First-principles data

Cu₂YSb₂O₄S₂ [I4/mmm] by r2SCAN+rVV10 → quadrupole coupling size (O) 4.69 MHz, highest NQR line (O) 1.25 MHz, field gradient Vzz (S) -2.97 ×10²¹ V/m², field gradient's asymmetry (S) 0.00, quadrupole coupling size (S) 4.99 MHz, highest NQR line (S) 2.49 MHz
Mn₂Zr [P6₃/mmc] by r²SCAN → rms displacement along one axis at 0 K (Zr) 0.036 Å, rms displacement along one axis at 0 K (Mn) 0.042 Å
HgAg₂CaBr₆ [R3] by r2SCAN+rVV10 → distance to the next valence band 0.00 eV
Cu₂Pd₄YSi [R3̄m], under biaxial strain of -1.5% in the (0001) plane by LDA → density of states within about 0.2 eV of the Fermi level 0.468 states/eV per atom
Co₃TaTi₂ [P4/mmm] by r²SCAN → sizes of spin moments (with spin-orbit coupling, Ti) 0.23 μB, sizes of spin moments (with spin-orbit coupling, Ta) 0.17 μB, net spin moment (with spin-orbit coupling) 3.69 μB per formula unit
AlPbZnZr [Pmmm], under biaxial strain of -2.4% in the (001) plane by GAM → density of states within about 0.2 eV of the Fermi level 0.428 states/eV per atom, mean Fermi velocity 5.844 10⁵ m/s, energy relative to the unstrained cell 11.64 meV/atom, mean in-plane stress, positive in tension -3.984 GPa
monoclinic gallium telluride [C2/m], mobile electrons by HSE06+SOC → highest power factor over relaxation time (300 K) 12 ×10¹⁰ W/(m K² s), highest power factor over relaxation time (600 K) 36 ×10¹⁰ W/(m K² s), highest power factor over relaxation time (900 K) 69 ×10¹⁰ W/(m K² s)
Mn₄Ta₃Hf [P4/mmm] by r²SCAN → unscreened plasma energy of free electrons 4.61 eV, least unscreened plasma energy over polarisations 4.22 eV, lowest plasmon 21.73 eV, sunlight absorbed by an opaque piece 45 %, daylight through a 10 nm film 12 %, width of hyperbolic range 0.00 eV
MgSm2Y [P4mm] by r2SCAN+SOC → magnetic moment 3.54 μB per atom
PrLaK₂S₄ [P2/m] by r2SCAN+rVV10 → electron density of states mass 1.0 m_e, effective density of conduction states at 300 K 2.6e+19 per cm³, distance to the next conduction band 0.03 eV, hole mass 1.3 m_e, hole density of states mass 2.1 m_e, effective density of valence states at 300 K 7.8e+19 per cm³
barium monoferrite [Cmc2₁], at T = 300 K by r2SCAN+U → frequency below which heat is carried in 100 nm grains (50%) 47 cm-1, frequency below which heat is carried in 100 nm grains (90%) 196 cm-1
FrScTe2 [P63/mmc] by HSE06 → volume 36.8 Å³ per atom
NaCoPO4 [Pnma] by r2SCAN+U (remark: has imaginary modes) → most imaginary phonon frequency -30 cm-1, highest phonon frequency 1140 cm-1, highest longitudinal phonon frequency at gamma 1140 cm-1
SbTe₂Se₆ [C2/m] by r2SCAN+D4 → computed band gap 0.00 eV
YCuSe2 [P1] by HSE06 → computed least direct gap 1.83 eV, computed band gap with spin-orbit coupling 1.49 eV
Y2NiRu [Fm-3m] by r²SCAN → permittivity at 633 nm (ε1) -2.6, permittivity at 633 nm (ε2) 12
SnAu₄Cu₄ [I4/m] by r²SCAN → colour CIELAB (L*) 84, colour CIELAB (a*) 2, colour CIELAB (b*) 4, colour CIELAB (C*) 4
ScNaP₂S₆ [Fdd2] by HSE06 → computed least direct gap 3.81 eV
(112̄0) Ga₄BP₄Sb surface [R3m], film thickness 3.8 Å by HISS → computed smallest direct gap 2.280 eV
Ga₄ScCa₃ [P4/mmm] by r²SCAN → field gradient Vzz (Sc) 2.41 ×10²¹ V/m², field gradient's asymmetry (Sc) 0.00, quadrupole coupling size (Sc) 12.8 MHz, highest NQR line (Sc) 2.74 MHz
NbAuGa [P63/mmc] by PET-MAD-S 1.6 (machine-learned potential) → shear modulus (Hill average) 66.79 GPa, Young's modulus (Hill average) 177.7 GPa, elastic constant C11 271.7 GPa, elastic constant C12 158.7 GPa, elastic constant C13 113.0 GPa, elastic constant C33 261.4 GPa
Ba5Ge2Br2 [Cmce] by r2SCAN+rVV10 → electron density of states mass 0.22 m_e, effective density of conduction states at 300 K 2.5e+18 per cm³, distance to the next conduction band 0.19 eV, hole mass 0.64 m_e, hole density of states mass 1.0 m_e, effective density of valence states at 300 K 2.7e+19 per cm³
(130) chrome carbide surface [Cmcm], terminated by Cr over C by r²SCAN → moment within spheres of topmost atoms (Cr) 2.17 μB
CaSr₃Se₄ [Cmmm], point defect As_Se by r2SCAN+rVV10, against HSE06's band edges → defect's donor level, below the conduction-band bottom 2.78 eV, dopant acceptor level above the valence-band top 1.18 eV, defect's deepest level, from the nearer band edge 1.18 eV
Sr2TaN3 [Cmc21], electrons by HSE06+SOC → highest power factor over relaxation time (300 K) 4.4 ×10¹⁰ W/(m K² s), highest power factor over relaxation time (600 K) 13 ×10¹⁰ W/(m K² s), highest power factor over relaxation time (900 K) 25 ×10¹⁰ W/(m K² s)
D019 titanium trialuminide by GGA-PBEsol → formation energy -0.33 eV per atom; vs expt.: TiAl3 (I4/mmm): formation enthalpy = -145.6 kJ/mol (300 K)
AlCu₃S₄ [I4̄2m], uniaxial [001] strain of +2.25% by HISS → computed band gap 0.00 eV
V2P [Pnnm] by r²SCAN → bulk modulus 155 GPa
NiAg₂BaF₆ [P2₁/c] by r2SCAN+U shifted to the HSE06 gap → refractive index at 589 nm (at 17° from c) 1.64, refractive index at 589 nm (at 16° from a) 1.65, refractive index at 589 nm (along b) 1.65
Hf5TiN6 [P2/m], Cl substituting for N (site 4 of 4), 1 in 12 by r²SCAN → density of states within about 0.4 eV of the Fermi level 0.326 states/eV per atom
Sr₅Ge₂N₆ [C2/c] by r²SCAN → shear modulus 36.0 GPa, Young's modulus 94.2 GPa, Poisson ratio 0.31, density 4.88 g/cm³, hydrostatic bulk modulus 80.4 GPa, universal anisotropy index 1.1
BiCsO₂ [C2/c], at T = 300 K by r²SCAN → lattice thermal conductivity within one 100 nm grain (a) 1.1 W/(m K), lattice thermal conductivity within one 100 nm grain (b) 0.48 W/(m K), lattice thermal conductivity within one 100 nm grain (c) 1.9 W/(m K)